Calculations on Al2GaIn2P5 [I-4m2, no. 119] (+1.5% shear strain between [110] and [001]) with DFT-PBEsol yield a strain energy of 0.817 meV per atom and a shear stress component of 0.784 GPa. With DFT-r2SCAN, we obtain for Zr4AlN2S [P-6m2, no. 187] an Al 3p PDOS at EF (states/eV/Al atom) of 0.19, a Zr 4d PDOS at EF (states/eV/Zr atom) of 0.54, a N 2p PDOS at EF (states/eV/N atom) of 0.072 and a S 3p PDOS at EF (states/eV/S atom) of 0.047.